compound  space group  theory  hole mobility from full matrix elements [cm²/(V s)]
Ag2BeGeS4  I-4  full matrix elements in PBEsol, on HSE06's bands  18